Computed values

At the PET-MAD-S 1.6+D3(BJ) (machine-learned potential) level, a 2D slab of Te2As2Se in R-3m (1 ML) shows a cleavage energy Ecl of 0.4 J m-2.